Calculated properties

r²SCAN gives trigonal strontium aluminum molybdenum oxide (Sr3Al2MoO9) in P-3m1 a Pugh's ductility index (B/G) of 1.62, a vl of 7.65 km s⁻¹, a sound velocity vT (shear mode) of 4.45 km s⁻¹, an average sound velocity of 4.94 km s⁻¹, a Debye characteristic temperature of 655 K and a κ_min of 1.8 W/m·K.
r²SCAN predicts that tetragonal YHf2Ga9 intermetallic in P4/mmm has a lightness (L*) of 83, a CIE a* of 0.00, a color parameter b* of -2 and a metric chroma C*ab of 2.